Simulation summary

## TlCuPuSe3 (Cmcm)
r2SCAN+rVV10 results
Pu 5f PDOS per atom integrated over occupied states: 5.1
occupied Pu 5f band center relative to the valence band maximum: -1.36 eV
Se 4p PDOS per atom integrated over occupied states: 4.4
occupied Se 4p band center relative to the valence band maximum: -2.51 eV

## K2SnBi2 (C2/m)
r2SCAN+rVV10 results
K 3p PDOS per atom integrated over occupied states: 6.0
occupied K 3p band centre relative to EF: -15.15 eV
Sn 5s PDOS per atom integrated over occupied states: 1.7
occupied Sn 5s band centre relative to EF: -6.78 eV
Sn 5p PDOS per atom integrated over occupied states: 2.5
occupied Sn 5p band centre relative to EF: -2.37 eV

## Y3Pt4Si6 (P21/m)
r2SCAN meta-GGA results
Y 4d PDOS per atom integrated over occupied states: 2.2
occupied Y 4d band centre relative to EF: -3.03 eV
Pt 5d PDOS per atom integrated over occupied states: 8.9
occupied Pt 5d band centre relative to EF: -4.81 eV
Si 3p PDOS per atom integrated over occupied states: 2.9
occupied Si 3p band centre relative to EF: -4.04 eV

## C10H4Ba2O9 (C2/c)
r2SCAN+rVV10 results
O 2p PDOS per atom integrated over occupied states: 4.8
occupied O 2p band center relative to the valence band maximum: -3.07 eV

## Ru3B (Cmcm)
r2SCAN meta-GGA results
Ru 4d PDOS per atom integrated over occupied states: 7.1
occupied Ru 4d band centre relative to EF: -3.40 eV
B 2p PDOS per atom integrated over occupied states: 2.4
occupied B 2p band centre relative to EF: -5.02 eV

## La3ZnAlSe7 (P63)
r2SCAN+rVV10 results
Se 4p PDOS per atom integrated over occupied states: 4.7
occupied Se 4p band center relative to the valence band maximum: -2.02 eV

## KMnTiCl6 (C2/c)
r2SCAN+U+rVV10 results
K 3p PDOS per atom integrated over occupied states: 6.0
occupied K 3p band center relative to the valence band maximum: -12.72 eV
Mn 3d PDOS per atom integrated over occupied states: 5.2
occupied Mn 3d band center relative to the valence band maximum: -3.43 eV
Ti 3d PDOS per atom integrated over occupied states: 2.4
occupied Ti 3d band center relative to the valence band maximum: -2.58 eV

## HfRuSn (Pnma)
r2SCAN meta-GGA results
Hf 5d PDOS per atom integrated over occupied states: 2.9
occupied Hf 5d band centre relative to EF: -2.59 eV
Ru 4d PDOS per atom integrated over occupied states: 7.5
occupied Ru 4d band centre relative to EF: -2.52 eV
Sn 5s PDOS per atom integrated over occupied states: 1.3
occupied Sn 5s band centre relative to EF: -8.51 eV